Task: estimate the r2SCAN result for Li2CdGeSe3Te (space group Cm, #8).
Answer: heat of formation -0.82 eV/atom

Task: estimate the r2SCAN result for Ba6Au5Bi (space group Immm, #71).
Answer: heat of formation -0.82 eV/atom

Task: estimate the r2SCAN result for La5TiAl2C2 (space group I4/mmm, #139).
Answer: heat of formation -0.28 eV/atom

Task: estimate the r2SCAN result for L12 ScGa3.
Answer: heat of formation -0.51 eV/atom